Calculated properties

compound & symmetry & theory & result \\
\hline
Mn$_4$FeCr$_3$F$_{20}$ & P$\bar{1}$, #2 & r2SCAN+U & density 3.74 g/cm^3; energy relative to the most stable decomposition products 24 meV per atom \\
Li$_2$MgTiO$_4$ & Pmn2$_1$, #31 & r2SCAN meta-GGA & density 2.82 g/cm^3; energy relative to the most stable decomposition products 53 meV per atom; crystal binding energy relative to isolated atoms 5.46 eV/atom \\